Simulation summary

We ran r²SCAN on AuCr7N16 (Amm2) and found that its conventional cell volume (Z = 2) is 425.8 Å³.
We ran GGA-PBEsol on La3GaIn2 (P4/mmm) and found that its unit cell volume is 169.1 Å³, its number of formula units Z is 1 and its volume per atom is 28.18 Å³.
We ran GGA-PBEsol on AgMn2TlTe4 (I-42m) and found that its volume of the conventional unit cell (Z = 2) is 498.7 Å³ and its volume per atom is 31.17 Å³.
When DyRhSb (Pnma) is calculated with r²SCAN, the volume of the unit cell is 252.6 Å³ and the number of atoms in the cell is 12.
When PdAlF6 (P-1) is calculated with r²SCAN, the cell volume is 91.84 Å³ and the number of atoms in the cell is 8.
We ran r²SCAN+rVV10 on Hf2SnGeTe6 (Cm) and found that its unit cell volume is 628.0 Å³, its number of atoms in the cell is 20 and its volume per atom is 31.40 Å³.
We ran r²SCAN on KScO2 (R-3m) and found that its unit cell volume (hexagonal axes, 12 atoms) is 163.8 Å³.
When MgSc2In (Fm-3m) is calculated with r²SCAN-L, the cell volume V is 353.7 Å³ and the number of atoms in the cell is 16.
We ran PBEsol+D3(BJ) on NaAs2 (Fd-3m) and found that its volume of the conventional unit cell is 483.5 Å³ and its number of formula units Z is 8.
When Y2Si2O7 (Fd-3m) is calculated with LDA, the unit-cell volume (Z = 8) is 867.2 Å³.
When Ta2IrNi8 (C2/m) is calculated with HSE, the cell volume V is 263.7 Å³, the number of formula units Z is 2 and the volume per atom is 11.99 Å³.
When Bi2O2Se (C2/c) is calculated with r²SCAN, the cell volume is 404.6 Å³ and the number of atoms in the cell is 20.